Simulation summary

r²SCAN+U gives LiO5PbPu (No. 15) a lithium electric field gradient (V_zz) of -0.089 ×10²¹ V/m², an asymmetry parameter η of the Li EFG tensor of 0.65, a magnitude of e²qQ/h at the Li site of 0.086 MHz, a highest NQR transition frequency for Li of 0.046 MHz, a lead electric field gradient (V_zz) of 31.5 ×10²¹ V/m² and an asymmetry parameter η of the Pb EFG tensor of 0.66.